Calculated properties

Within DFT-r2SCAN, Fe2Rh3Ir3 (space group Pmmm) is found to have a 3d-projected local density of states at the Fermi level per eV per iron atom of 0.56, a 4d-projected local density of states at the Fermi level per eV per rhodium atom of 0.80 and a 5d-projected local density of states at the Fermi level per eV per iridium atom of 0.82.
tetragonal N$_{2}$ScZr (space group P4/mmm, #123) (uniaxial [110] strain of -1%) was studied in PET-OMAD-S (machine-learned potential), where its minimum optical phonon frequency ω$_{min}$ at the Γ point (imaginary modes negative) equals 244.3 cm-1.
Within PBEsol + SOC, hexagonal LaPbPd (space group P-62m, #189) is found to have a superconducting T$_{c}$ for a Coulomb pseudopotential of 0.10 of 0.00 K and a superconducting T$_{c}$ for a Coulomb pseudopotential of 0.16 of 0.00 K.
tetragonal CoPt$_{6}$Ti (space group P4/mmm, #123) was studied in DFT-r2SCAN, where its colour parameter L* equals 85, its colour parameter a* equals -1, its b* equals -2 and its colour coordinate C* (CIELAB) equals 2.
Within DFT-r2SCAN, tetragonal GeO$_{2}$ (space group I4/m, #87) is found to have an elastic stiffness constant C$_{11}$ of 171 GPa, an elastic stiffness constant C$_{12}$ of 131 GPa, an elastic stiffness constant C$_{13}$ of 91.2 GPa, an elastic stiffness constant C$_{33}$ of 427 GPa, an elastic stiffness constant C$_{44}$ of 98.9 GPa and an elastic stiffness constant C$_{66}$ of 59.5 GPa.
monoclinic BiFeSc$_{4}$(010) surface (space group C2/c, #15) (12.4 Å thin film) was studied in TASK, where its D(E) averaged from about 0.2 eV below to about 0.2 eV above E$_{F}$ equals 0.635 states/eV per atom.
orthorhombic RuTa (space group Imma, #74) was studied in BEEF-vdW, where its D(E) averaged from about 0.2 eV below to about 0.2 eV above E$_{F}$ equals 0.650 states/eV per atom and its average band velocity magnitude at E$_{F}$ equals 4.089 10⁵ m/s.
Within r2SCAN+rVV10, MgAl2S4 (space group R-3m) is found to have an electron effective mass for density of states calculations of 1.5 m0, a conduction band effective density of states N$_{c}$ at 300 K of 4.6e+19 cm^-3, a spacing of the two lowest CBs of 0.02 eV, an effective mass of holes of 2.4 m0, a valence band DOS mass of 5.3 m0 and a VB effective density of states at 300 K of 3.1e+20 cm^-3.
orthorhombic IrNiY$_{6}$ (space group Pmc2$_{1}$, #26) was studied in DFT-r2SCAN, where its average partial charge on yttrium by Bader partitioning equals 0.96 e, its average partial charge on nickel by Bader partitioning equals -2.62 e and its average partial charge on iridium by Bader partitioning equals -3.15 e.
Within DFT-r2SCAN, monoclinic CaNb$_{2}$O$_{6}$ (space group C2/m, #12) is found to have a strongest infrared line wavenumber of 515 cm-1, an intensity of the strongest IR band of 2905 km/mol, a sum of IR intensities of 10493 km/mol and a highest polar LO phonon frequency of 898 cm-1.
monoclinic C$_{11}$H$_{17}$NO$_{5}$ (space group P2$_{1}$, #4) was studied in r2SCAN+rVV10 shifted to the HSE06 gap, where its long-wavelength refractive index equals 1.56, its high-frequency dielectric constant ε$_{∞}$ equals 2.43, its RI at 589 nm equals 1.57, its birefringence in the long-wavelength limit equals 0.039, its optical birefringence at 589 nm equals 0.042 and its ν$_{d}$ equals 66.
Within r2SCAN+rVV10, glassy Sn-Al-In-O (cation ratio Sn:Al:In = 56:39:5) (remark: a learned potential made the glass) is found to have a specific heat capacity in the harmonic approximation at 100 K of 0.163 J/(g K), a specific heat capacity in the harmonic approximation at 150 K of 0.258 J/(g K), a specific heat capacity in the harmonic approximation at 200 K of 0.337 J/(g K), a specific heat capacity in the harmonic approximation at 250 K of 0.399 J/(g K), a specific heat capacity in the harmonic approximation at 300 K of 0.446 J/(g K) and a specific heat capacity in the harmonic approximation at 400 K of 0.507 J/(g K).
Within DFT-r2SCAN, tetragonal Au$_{4}$MgTi (space group P4/mmm, #123) is found to have an electronic DOS at the Fermi energy of 0.39 per eV per atom.
Within DFT-r2SCAN, monoclinic O$_{6}$OsSr$_{2}$ (space group P2$_{1}$/c, #14) is found to have a convex hull distance ΔE$_{hull}$ of 15 meV per atom, an E$_{coh}$ per atom of 5.27 eV atom⁻¹, a mass per unit volume of 5.59 g/cm^3 and a formation energy per atom including spin-orbit coupling of -2.075 eV atom⁻¹.
monoclinic CoF$_{5}$Ga (space group C2/c, #15) was studied in r2SCAN+U, where its total magnetic moment per atom equals 0.00 μB/atom.
Within DFT-r2SCAN, tetragonal Al$_{2}$CoIr$_{2}$MnZr$_{2}$ (space group P-4m2, #115) is found to have a Zr-site V$_{zz}$ of -2.93 ×10²¹ V/m², a (V$_{xx}$ − V$_{yy}$)/V$_{zz}$ at the Zr site of 0.87, a magnitude of e²qQ/h at the Zr site of 12.5 MHz, a Zr NQR frequency ν$_{NQR}$ (highest line) of 3.37 MHz, a Mn-site V$_{zz}$ of 0.72 ×10²¹ V/m² and a (V$_{xx}$ − V$_{yy}$)/V$_{zz}$ at the Mn site of 0.00.
Within r2SCAN shifted to the HSE06 gap, SrLa2TiN4 (space group Cmcm) is found to have a long-wavelength refractive index of 2.57, a high-frequency dielectric constant ε$_{∞}$ of 6.61, a RI at 589 nm of 2.82, a birefringence in the long-wavelength limit of 0.056, an optical birefringence at 589 nm of 0.050 and a direct absorption onset at α = 1 μm⁻¹ of 2.31 eV.
Within DFT-r2SCAN, orthorhombic CuInS$_{4}$Ti (space group Imma, #74) is found to have a Cu-site V$_{zz}$ of -0.97 ×10²¹ V/m², a (V$_{xx}$ − V$_{yy}$)/V$_{zz}$ at the Cu site of 0.99, a magnitude of e²qQ/h at the Cu site of 5.14 MHz, a Cu NQR frequency ν$_{NQR}$ (highest line) of 2.96 MHz, an In-site V$_{zz}$ of 7.95 ×10²¹ V/m² and a (V$_{xx}$ − V$_{yy}$)/V$_{zz}$ at the In site of 0.09.
Within DFT-r2SCAN, rhombohedral C$_{4}$O$_{12}$PbSr$_{3}$ (space group R32, #155) is found to have an average partial charge on strontium by Bader partitioning of 1.70 e, an average partial charge on lead by Bader partitioning of 1.53 e, an average partial charge on carbon by Bader partitioning of 2.36 e and an average partial charge on oxygen by Bader partitioning of -1.34 e.
Within r2SCAN with HSE06 band edges, an Al-on-Sc antisite (AlSc) in orthorhombic perovskite AlO$_{3}$Sc (remark: further charges may be stable) is found to have an E$_{ZPL}$ (electron capture, initial charge +1) of 5.86 eV, a relaxation energy for electron capture in charge state +1 of 1.56 eV, a ⟨ħω⟩ (e⁻ capture, initial q = +1) of 65 meV, a Huang–Rhys factor (lower bound) for electron capture in the +1 charge state of 24.1, a classical barrier for electron capture by multiphonon emission at a center of charge +1 of 2.97 eV and a peak photon energy emitted if electron capture by the +1 charge state is radiative of 4.30 eV.
K2NaCuF6 (space group Fm-3m) was studied in DFT-r2SCAN, where its largest local spin magnetic moment μ$_{spin}$ equals 1.236 Bohr magnetons.
Mn2ZnC (space group R-3m) was studied in DFT-r2SCAN, where its mass per unit volume equals 6.88 g/cm^3.
Within DFT-r2SCAN, tetragonal CNTh$_{2}$ (space group P4/mmm, #123) (spin-restricted) is found to have a mass per unit volume of 11.06 g/cm^3, an E$_{coh}$ per atom of 7.17 eV atom⁻¹ and an electronic density of states at the Fermi level N(E$_{F}$) of 0.413 per eV per atom.
Within DFT-r2SCAN, hexagonal AlGe$_{2}$Ru$_{3}$Sc$_{3}$ (space group P-62m, #189) is found to have a magnitude of e²qQ/h at the Ru site of 66.9 MHz, a Ru NQR frequency ν$_{NQR}$ (highest line) of 20.0 MHz, an Al-site V$_{zz}$ of -0.20 ×10²¹ V/m², a (V$_{xx}$ − V$_{yy}$)/V$_{zz}$ at the Al site of 0.00, a magnitude of e²qQ/h at the Al site of 0.705 MHz and an Al NQR frequency ν$_{NQR}$ (highest line) of 0.212 MHz.
Within DFT-PBEsol, orthorhombic AgNaSe (space group Cmme, #67) is found to have a mass per unit volume of 4.379 g/cm^3, a nearest-neighbor distance averaged over all atoms of 2.595 Å, an a-axis lattice constant of 6.938 Å, a lattice constant c of 5.615 Å and a mean distance d$_{avg}$ of the 2 nearest atoms from the Se site of 2.448 Å.
Within DFT-r2SCAN, Y6CSe5 (space group C2/m) is found to have an elastic stiffness constant C$_{11}$ of 146 GPa, an elastic stiffness constant C$_{12}$ of 46.4 GPa, an elastic stiffness constant C$_{13}$ of 58.3 GPa, an elastic stiffness constant C$_{22}$ of 142 GPa, an elastic stiffness constant C$_{23}$ of 56.6 GPa and an elastic stiffness constant C$_{33}$ of 132 GPa.
Within DFT-r2SCAN, orthorhombic F$_{2}$Ga$_{2}$GeO$_{4}$ (space group Pnma, #62) is found to have a √⟨u_a²⟩ of Ga at 298 K of 0.063 Å, a square root of the b-axis mean-square displacement of Ga at 298 K of 0.060 Å, an rms displacement of Ga along c at 298 K of 0.066 Å, a √⟨u_a²⟩ of Ge at 298 K of 0.056 Å, a square root of the b-axis mean-square displacement of Ge at 298 K of 0.057 Å and an rms displacement of Ge along c at 298 K of 0.056 Å.
Within DFT-HSE06, monoclinic Ag$_{4}$Al$_{3}$(100) surface (space group C2/m, #12) (11.0 Å thin film) (remark: doubtful: it includes the strain energy of another functional's geometry) is found to have a surface energy γ of 1.02 J/m^2.
Within DFT-r2SCAN, monoclinic Au$_{3}$CuPt (space group C2/c, #15) is found to have a density of states at the Fermi level with spin-orbit coupling of 0.35 per eV per atom.
Within DFT-r2SCAN, ScCrMnC2 (space group C2/m) is found to have a Mn–C nearest-neighbor distance of 1.92 Å, a Cr–C nearest-neighbor distance of 2.00 Å and a Sc–C nearest-neighbor distance of 2.35 Å.
Within DFT-r2SCAN, rhombohedral Ba$_{3}$Mn$_{2}$O$_{8}$ (space group R-3m, #166) (temperature: 100, grain: 150) (remark: without scattering by spins) is found to have a r2SCAN-BTE phonon thermal conductivity at 100 K, maximised over all directions of 3.19 W/(m·K), a Tr(κ$_{L}$)/3 of the isotopically pure material at 100 K (BTE, r2SCAN functional) of 2.72 W/(m·K), a r2SCAN-BTE κ$_{l}$ ∥ a at 100 K of 2.47 W/(m·K), a lattice thermal conductivity along the b axis at 100 K (BTE, r2SCAN) of 2.47 W/(m·K) and a c-axis lattice thermal conductivity at 100 K from the Boltzmann transport equation with r2SCAN of 3.19 W/(m·K).
glassy Ge-Te-Sb-Se (30 at.% Te, 23 at.% Sb and 16 at.% Se, balance Ge) was studied in r2SCAN+rVV10 (remark: a learned potential made the glass), where its mass density ρ$_{m}$ equals 5.441 g/cm^3, its E-modulus equals 25.779 GPa, its average coordination number equals 2.920, its average bond length d$_{avg}$ equals 2.690 Å and its formation energy E$_{f}$ equals 0.012 eV atom⁻¹.